Calculated properties

Task: estimate the r2SCAN meta-GGA result for rhombohedral YMg2Au2Zn2 (R-3m).
Answer: worst-axis resistivity scaling figure of merit ρ_0 × λ 19.5 ×10⁻¹⁶ Ω m²

Task: estimate the r2SCAN meta-GGA result for LuNi4B (P6/mmm).
Answer: bulk elastic modulus 183 GPa

Q: What does r2SCAN+rVV10 give for orthorhombic RbHgPuS3 (Cmcm)?
A: The electron band mass is 4.90 m0.

Task: estimate the PET-OMat-S (machine-learned potential) result for ZrMo2N3 (P4/mmm).
Answer: lowest zone-centre optic mode frequency (negative when imaginary) -287.2 1/cm

Q: What does r2SCAN+U give for the (20-1) facet of monoclinic Sr2Ti6O13 (C2/m) (outermost layer O, subsurface O and Sr, from the bulk band edges)?
A: The surface electron affinity is 2.80 eV.

Task: estimate the r2SCAN meta-GGA result for rhombohedral PtCoNi2Si8 (R-3m) (6 GPa).
Answer: cell parameter a 3.800 Å, cell length c 37.83 Å, calculated density 6.279 g cm⁻³, average nearest-neighbour interatomic distance 2.280 Å and average Pt-site bond length (8 nearest neighbors) 2.436 Å

Task: estimate the r2SCAN meta-GGA result for FeGeOTe (P212121).
Answer: electron effective mass for density of states calculations 0.44 m0, N_C (300 K) 7.4e+18 per cm³, energy separation to the next conduction band of the same spin 0.60 eV, hole effective mass m_h* 0.39 m0, effective hole mass for density of states calculations 0.94 m0 and valence band effective density of states N_v at room temperature 2.3e+19 per cm³

Q: What does r2SCAN meta-GGA give for Ta2Pd9Cu (P4/mmm)?
A: The unscreened free-electron (Drude) plasma energy is 2.99 eV, the minimum Drude plasma frequency over polarization directions is 2.17 eV, the first (lowest) plasmon energy is 9.17 eV, the percentage of solar radiation absorbed by an opaque slab is 40 %, the daylight transmittance of a 10 nm film is 11 % and the spectral extent of optical hyperbolicity is 0.00 eV.